vdW-DF2 run on HfCoSi (space group Pnma) finished: volume of the unit cell = 182.4 Å³, number of atoms in the cell = 12
SCAN+rVV10 run on InMoN2 (space group R-3m) finished: unit cell volume (hexagonal axes) = 155.9 Å³, number of formula units Z = 3, volume per atom = 12.99 Å³
LDA run on KLaZr2O6 (space group Pmm2) finished: cell volume (10 atoms) = 137.1 Å³
r2SCAN run on delafossite LaCuO2 (space group R-3m) finished: cell volume (hexagonal axes, Z = 3) = 217.1 Å³
PBEsol run on LiSc2Ni (space group P4/mmm) finished: unit cell volume = 73.49 Å³, number of formula units Z = 1, volume per atom = 18.37 Å³
AM05 run on HfRu4Zn2Ge (space group P4/mmm) finished: unit cell volume (8 atoms) = 111.6 Å³
r2SCAN+rVV10 run on BiNb2O7 (space group P2_1/c) finished: conventional cell volume (Z = 8) = 1073 Å³, volume per atom = 13.41 Å³
r2SCAN+rVV10 run on Cu2HgSiTe2Se2 (space group Fmm2) finished: cell volume V (32 atoms) = 795.5 Å³
r2SCAN run on Zr4CoNi (space group I422) finished: volume of the conventional unit cell (Z = 2) = 218.8 Å³
r2SCAN run on BaHfS3 (barium hafnium sulfide) (space group Pnma) finished: conventional cell volume (Z = 4) = 493.0 Å³
AM05 run on Ba2AgAuO4 (space group C2/m) finished: cell volume V = 283.0 Å³, number of formula units Z = 2
r2SCAN run on CsB4C2N3 (space group C2/c) finished: cell volume V = 1230 Å³, number of formula units Z = 8
LDA run on Na3AuI2 (space group I4/mmm) finished: unit-cell volume (12 atoms) = 342.8 Å³
r2SCAN+rVV10 run on Bi4Re2O13 (space group P-1) finished: cell volume V (38 atoms) = 581.0 Å³
r2SCAN run on LuCuO3 (space group Pnma) finished: unit-cell volume = 216.2 Å³, number of formula units Z = 4
HSE06 run on CaZrO3 (calcium zirconate) (space group P4/mbm) finished: unit cell volume (10 atoms) = 131.8 Å³
PBEsol run on Ni3Al (space group I4/mmm) finished: unit cell volume (Z = 2) = 87.59 Å³
r2SCAN run on Ni3AlSi2 (space group P6/mmm) finished: conventional cell volume = 76.98 Å³, number of atoms in the cell = 6, volume per atom = 12.83 Å³
PBEsol run on SnGeSi4O12 (space group C222) finished: cell volume V (Z = 2) = 555.3 Å³
r2SCAN0 run on chalcopyrite AgInS2 (space group I-42d) finished: cell volume V = 392.0 Å³, number of atoms in the cell = 16
r2SCAN run on Sr2CaWO6 (space group I4/m) finished: unit cell volume = 276.6 Å³, number of atoms in the cell = 20, volume per atom = 13.83 Å³
r2SCAN run on B6O3N4 (space group P6_3/m) finished: cell volume V (26 atoms) = 248.0 Å³, volume per atom = 9.540 Å³
PBEsol run on CSi3 (space group R3m) finished: unit cell volume (hexagonal axes, 12 atoms) = 170.5 Å³
r2SCAN run on Mn3C (space group Pnma) finished: unit cell volume = 143.0 Å³, number of atoms in the cell = 16